crystal, theory, cell volume V [Å³], number of atoms in the cell, volume per atom [Å³]
hexagonal perovskite Ba5Ta4O15, revPBE+D3, 346.3, 24, 14.43